Calculated properties

| Crystal | Symmetry | Case | Theory | Lowest optical phonon frequency at Γ (imaginary shown as negative) [1/cm] |
|---|---|---|---|---|
| Fr2ZnF5 | P4/mmm | +1% uniaxial strain along [110] | PET-MAD-S 1.6 (machine-learned potential) | 38.09 |